{"compound": "monoclinic C₁₂H₃₂N₂S₉", "space_group": "C2", "method": "rVV10", "average first-shell bond length around the S site [Å]": 1.509}
{"compound": "monoclinic Nb₂BiS₆", "space_group": "C2/m", "method": "r2SCAN", "average first-shell bond length around the S site [Å]": 2.424}